Task: estimate the r2SCAN+rVV10 result for HfS3 on HfSeS.
Answer: binding energy 15.1 meV/Å², spacing 3.36 Å and interface dipole -0.0750 eV